We ran DFT (PBEsol) on Ca2OTe in P4/nmm and found that its conventional cell volume (8 atoms) is 177.6 Å³ and its volume per atom is 22.20 Å³.
We ran rev-vdW-DF2 on AlO$_{2}$ (aluminum oxide) in P-1, #2 and found that its conventional cell volume (6 atoms) is 68.77 Å³.
We ran r2SCAN+D4 on marcasite-type OsAs$_{2}$ and found that its conventional cell volume (Z = 2) is 101.4 Å³.
We ran r2SCAN meta-GGA on intermetallic CoRu$_{4}$Rh$_{3}$ in P-6m2, #187 and found that its conventional cell volume (8 atoms) is 106.6 Å³.
We ran r2SCAN+rVV10 on TlPrTe$_{2}$ (thallium praseodymium telluride) in R-3m, #166 and found that its conventional cell volume (hexagonal axes) is 436.2 Å³ and its number of formula units Z is 3.
When Sn$_{2}$Te$_{5}$ (tin telluride) in C2/m, #12 is calculated with r2SCAN meta-GGA, the conventional cell volume is 464.4 Å³ and the number of atoms in the cell is 14.
We ran SOGGA on ZrTiSn$_{2}$Se$_{2}$ (zirconium titanium tin selenide) in P4mm, #99 and found that its conventional cell volume (6 atoms) is 121.9 Å³.
We ran OFR2 on PtO (platinum oxide) in P4$_{2}$/m, #84 and found that its conventional cell volume is 192.6 Å³, its number of formula units Z is 8 and its volume per atom is 12.04 Å³.